Calculated properties

r2SCAN gives V3C2 [R-3c] a ρλ along the worst axis of 16.4 ×10⁻¹⁶ Ω m².